compound  symmetry  functional  result
Mo1 Ni1 Si1  No. 216  PET-OMat-S (machine-learned potential)  cell volume (12 atoms) 174.3 Å³
As1 Li1 Te2  No. 12  r2SCAN+rVV10  conventional cell volume (16 atoms) 447.8 Å³
Zr2O  P-31m  r²SCAN  unit cell volume 143.0 Å³; number of atoms in the cell 9; volume per atom 15.89 Å³
CsPdSe  C2/m  r²SCAN  conventional cell volume 388.1 Å³; number of formula units Z 4
Ir1 Mn2  No. 63  r²SCAN  volume of the conventional unit cell 165.8 Å³; number of atoms in the cell 12
AuAg  R-3m  LDA  unit-cell volume (hexagonal axes, Z = 3) 98.68 Å³; volume per atom 16.45 Å³
Hg1 S4 Se1 Zn4  No. 44  PBEsol  unit cell volume 418.9 Å³; number of formula units Z 2; volume per atom 20.95 Å³
BaAuO2  C2/m  rVV10  volume of the unit cell (16 atoms) 296.5 Å³
Ba3 Ge2 Sn4  No. 12  r²SCAN  unit-cell volume (18 atoms) 598.9 Å³
Al2 O3  No. 12  r²SCAN  unit cell volume 213.6 Å³; number of atoms in the cell 20
Ba1 Hf1 Ni2 O6  No. 12  r2SCAN+U  conventional cell volume 1050 Å³; number of atoms in the cell 80; volume per atom 13.13 Å³
Cl2 Hg1  No. 122  MACE-MPA-0 (machine-learned potential)  cell volume 433.6 Å³; number of atoms in the cell 12